At the GGA-PBEsol level, Mo₃Co in No. 223 shows a mean atomic volume of 14.1 Å3/atom.